With r2SCAN, we obtain for NbVPt14 (space group P4/mmm) an energy above hull of 34 meV/atom, a cohesive energy of 6.02 eV/atom, a states at Fermi level of 0.95 per eV per atom, an unenhanced Sommerfeld coefficient of 35.8 mJ/(mol K²), a density of 19.57 g/cm³ and a formation energy with spin-orbit coupling of -0.334 eV/atom.
Calculations on WFePt$_2$ (space group Pmmm, No. 47) with r2SCAN yield an energy above hull of 60 meV/atom, a cohesive energy of 6.24 eV/atom, a states at Fermi level of 0.54 per eV per atom, an unenhanced Sommerfeld coefficient of 5.08 mJ/(mol K²), a density of 17.93 g/cm³ and a formation energy with spin-orbit coupling of -0.227 eV/atom.
With r2SCAN, we obtain for La$_3$Au$_4$Si$_4$ (space group Immm, No. 71) an energy above hull of 106 meV/atom, a cohesive energy of 4.75 eV/atom, a states at Fermi level of 0.26 per eV per atom, an unenhanced Sommerfeld coefficient of 6.8 mJ/(mol K²), a density of 9.38 g/cm³ and a formation energy with spin-orbit coupling of -0.756 eV/atom.
With r2SCAN, we obtain for Ti$_3$CoIr$_2$GaAl$_2$ (space group Amm2, No. 38) an energy above hull of 58 meV/atom, a cohesive energy of 5.57 eV/atom, a states at Fermi level of 0.35 per eV per atom, an unenhanced Sommerfeld coefficient of 7.38 mJ/(mol K²), a density of 9.00 g/cm³ and a formation energy with spin-orbit coupling of -0.786 eV/atom.
With PBEsol, we obtain for Ca2AuSb (space group Fm-3m) a lowest optical phonon at the zone centre (negative if imaginary) of 39.12 cm⁻¹, a mean linear thermal expansion coefficient at 300 K of 20.73 10⁻⁶/K, a mean Grüneisen parameter at 300 K of 1.961, a heat capacity at constant pressure at 300 K of 100.40 J/(mol K) and an entropy at 298.15 K of 184.64 J/(mol K).
Calculations on NiMoF$_6$ (space group R$\bar{3}$, No. 148) with r2SCAN+U yield a vibrational entropy (50 K) of 12.8 J/(mol K), a vibrational entropy (100 K) of 49.6 J/(mol K), a vibrational entropy (200 K) of 126.4 J/(mol K), a vibrational entropy (298 K) of 188.0 J/(mol K), a vibrational entropy (600 K) of 314.4 J/(mol K) and a vibrational entropy (1000 K) of 412.8 J/(mol K).
Calculations on KSi (space group I4$_1$/acd, No. 142) with r2SCAN yield an isochoric heat capacity (50 K) of 19.4 J/(mol K), an isochoric heat capacity (100 K) of 33.2 J/(mol K), an isochoric heat capacity (200 K) of 43.0 J/(mol K), an isochoric heat capacity (298 K) of 46.2 J/(mol K), an isochoric heat capacity (600 K) of 49.0 J/(mol K) and an isochoric heat capacity (1000 K) of 49.6 J/(mol K).
Calculations on Sr2Al3Si (space group R-3m) with r2SCAN yield an energy above hull of 97 meV/atom, a cohesive energy of 3.47 eV/atom, a states at Fermi level of 0.42 per eV per atom, an unenhanced Sommerfeld coefficient of 5.88 mJ/(mol K²) and a density of 3.51 g/cm³.
Calculations on CoMnS4 (space group P21/c) with r2SCAN yield an energy above hull of 77 meV/atom, a cohesive energy of 3.84 eV/atom, a states at Fermi level of 0.24 per eV per atom, an unenhanced Sommerfeld coefficient of 3.42 mJ/(mol K²) and a density of 4.01 g/cm³.
With r2SCAN+U, we obtain for epsilon-TiO a heat capacity at constant pressure at 300 K of 38.4 J/(mol K), a specific heat at 300 K of 0.600 J/(g K) and an electrons part of heat capacity of 0.2 J/(mol K). Measurements on TiO (α) find a heat capacity of 9.55 cal/(mol K) (298 K).
With PBEsol+DMFT, we obtain for LaPd$_2$ (space group Fd$\bar{3}$m, No. 227) an electronic heat capacity coefficient γ of 1.905 mJ/(mol K²).
With r2SCAN, we obtain for La$_4$Pt$_2$O (space group I4/mmm, No. 139) an energy above hull of 70 meV/atom, a cohesive energy of 5.85 eV/atom, a states at Fermi level of 0.69 per eV per atom, an unenhanced Sommerfeld coefficient of 11.34 mJ/(mol K²), a density of 8.82 g/cm³ and a formation energy with spin-orbit coupling of -1.563 eV/atom.
Calculations on AgSiP (space group R3m, No. 160) with r2SCAN yield a vibrational entropy (50 K) of 19.2 J/(mol K), a vibrational entropy (100 K) of 39.0 J/(mol K), a vibrational entropy (200 K) of 70.5 J/(mol K), a vibrational entropy (298 K) of 94.5 J/(mol K), a vibrational entropy (600 K) of 142.5 J/(mol K) and a vibrational entropy (1000 K) of 179.7 J/(mol K).
Calculations on Sr$_{23}$SiO$_{24}$ (space group Pm, No. 6) with r2SCAN, harmonic, at constant volume yield a harmonic heat capacity at 298 K by r2SCAN of 1066 J/(mol K).
With r2SCAN, we obtain for Sc$_2$Cr$_2$Co$_{15}$ (space group R$\bar{3}$m, No. 166) an energy above hull of 64 meV/atom, a cohesive energy of 4.55 eV/atom, a states at Fermi level of 0.88 per eV per atom, an unenhanced Sommerfeld coefficient of 39.5 mJ/(mol K²) and a density of 7.63 g/cm³.
With PBEsol, harmonic, at constant volume, we obtain for HfNb3C4 (space group Pm-3m) a harmonic heat capacity at 298 K by PBEsol of 147.2 J/(mol K).
Calculations on SrGaGe (space group Imm2, No. 44) with r2SCAN yield an energy above hull of 20 meV/atom, a cohesive energy of 3.45 eV/atom, a states at Fermi level of 0.37 per eV per atom, an unenhanced Sommerfeld coefficient of 2.61 mJ/(mol K²) and a density of 5.12 g/cm³.
Calculations on Y$_4$InN$_2$S (space group P$\bar{6}$m2, No. 187) with r2SCAN yield an energy above hull of 63 meV/atom, a cohesive energy of 5.57 eV/atom, a states at Fermi level of 0.41 per eV per atom, an unenhanced Sommerfeld coefficient of 7.84 mJ/(mol K²) and a density of 5.62 g/cm³.
With r2SCAN, harmonic, we obtain for Pb (space group P6$_3$/mmc, No. 194) a ratio of the lowest phonon gap's upper edge to its lower (1 if there is no gap) by r2SCAN of 1, a zero-point energy by r2SCAN of 7.8 meV per atom and a vibrational entropy at 298 K by r2SCAN of 66.2 J/(mol K). Experiment gives Pb (cubic, Fm-3m) a standard entropy of 65 J/(mol K) (298 K).
Calculations on MnCoSb (space group Fm$\bar{3}$m, No. 225) with r2SCAN yield an isochoric heat capacity (50 K) of 17.7 J/(mol K), an isochoric heat capacity (100 K) of 45.0 J/(mol K), an isochoric heat capacity (200 K) of 64.8 J/(mol K), an isochoric heat capacity (298 K) of 69.9 J/(mol K), an isochoric heat capacity (600 K) of 73.5 J/(mol K) and an isochoric heat capacity (1000 K) of 74.4 J/(mol K).
Calculations on PdNb$_2$S$_6$ (space group C2/m, No. 12) with PBEsol+DMFT yield an electronic heat capacity coefficient γ of 4.446 mJ/(mol K²).
With r2SCAN, we obtain for amorphous Co$_{0.81}$Nb$_{0.14}$Al$_{0.05}$ (remark: a learned potential made the glass) a vibrational entropy at 300 K of 3.63 k_B per atom and a zero-point energy of 36.0 meV/atom.
Calculations on FeNi$_3$Ir$_2$ (space group P$\bar{1}$, No. 2) with r2SCAN yield an energy above hull of 65 meV/atom, a cohesive energy of 5.51 eV/atom, a states at Fermi level of 1.10 per eV per atom, an unenhanced Sommerfeld coefficient of 15.60 mJ/(mol K²), a density of 14.03 g/cm³ and a formation energy with spin-orbit coupling of -0.036 eV/atom.
With r2SCAN, we obtain for TaCrP (space group Pnma, No. 62) an isochoric heat capacity (50 K) of 11.4 J/(mol K), an isochoric heat capacity (100 K) of 32.1 J/(mol K), an isochoric heat capacity (200 K) of 55.8 J/(mol K), an isochoric heat capacity (298 K) of 64.8 J/(mol K), an isochoric heat capacity (600 K) of 72.0 J/(mol K) and an isochoric heat capacity (1000 K) of 73.8 J/(mol K).